compound & space group & functional & nearest neighbours (P–Se) [Å] & nearest neighbours (Bi–Se) [Å] \\
\hline
Bi$_4$(P$_2$Se$_6$)$_3$ & P$\bar{1}$, no. 2 & r2SCAN+rVV10 & 2.16 & 2.77 \\